TM predicts that In2AlP2As (P3m1) (-1.5% equibiaxial strain in (0001)) has a calculated direct band gap of 1.296 eV. DFT-HSE06 predicts that the (10-10) surface of CuAuO2 (P63/mmc) (t_film = 12.9 Å) has a N(E) within ~0.2 eV of EF of 0.150 states/eV per atom, a spin polarisation of the electronic states near the Fermi level of 71.62 % and a largest atomic spin magnetic moment of 1.011 μB. r2SCAN+U gives KBaFeO3 (Cmce) (T/K = 300) a phonon thermal conductivity (κph) of 1.1 W/(m·K), a lattice thermal conductivity κ_pure of isotopically pure material of 1.1 W/(m·K), a κph with boundary scattering for 100 nm grains of 1.0 W/(m·K), a lattice contribution to the thermal diffusivity of 0.57 mm²/s, an isochoric volumetric heat capacity of 1.98 MJ/(m³ K) and a heat-capacity-weighted mean anharmonic linewidth relative to frequency (%) of 6.9. DFT-r2SCAN gives Pt3Ge4 (R-3m) (remark: metallic, and in good metals electrons carry most of the heat) a ratio of bulk modulus to shear modulus of 5.23, a longitudinal sound velocity of 3.95 km/s, a shear wave velocity of 1.54 km/s, a Debye sound velocity vD of 1.75 km/s, a Debye temperature of 200 K and a minimum lattice thermal conductivity of 0.58 W/(m·K).